{"formula": "Ca8IrBi2", "sg": "C2/m", "xc": "DFT-r2SCAN", "ρλ product along the least favorable axis [×10⁻¹⁶ Ω m²]": 86.8, "transport spin polarization P_t [%]": 30}